First-principles data

Calculations on Li2FePuO6 [R3] with r2SCAN+U yield an O 2p orbital occupancy per atom of 4.7 and a barycentre of the filled part of the O 2p band referenced to the valence band edge Ev of -2.36 eV.

Calculations on NiFe5(PO4)6 [P1] with r2SCAN+U yield an O 2p orbital occupancy per atom of 5.1 and a barycentre of the filled part of the O 2p band referenced to the valence band edge Ev of -3.03 eV.